Computed values

Within DFT (LDA), cubic NbZr3N4 [Pm-3m] is found to have a cell volume (Z = 1) of 90.13 Å³.

Within PET-MAD-S 1.6 (machine-learned potential), orthorhombic AlGa3In2Sb6 [Pmm2] is found to have a unit cell volume of 371.7 Å³ and a number of atoms in the cell of 12.

orthorhombic CoPd2K2S4 [Fmmm] was studied in DFT-PBEsol, where its unit cell volume (Z = 4) equals 797.1 Å³ and its volume per atom equals 22.14 Å³.

monoclinic In2CuGe2N5 [Cc] was studied in DFT-r2SCAN, where its volume of the unit cell equals 509.2 Å³, its number of formula units Z equals 4 and its volume per atom equals 12.73 Å³.

tetragonal Ag2NaPS4 [I-42m] was studied in MACE-MPA-0 (machine-learned potential), where its unit cell volume (Z = 2) equals 366.8 Å³.

orthorhombic Cr4MgSrO8 [Imm2] was studied in PBE+U, where its unit-cell volume (Z = 2) equals 389.5 Å³.

In3GaN2SbAs [Cm] was studied in SevenNet-0 (machine-learned potential) (remark: doubtful: it relaxed to a cell whose proportions differ from the given one's by over 8%), where its unit-cell volume (Z = 2) equals 348.4 Å³.

monoclinic Ti2HfSb [P21/m] was studied in DFT-r2SCAN, where its unit-cell volume (Z = 2) equals 155.9 Å³.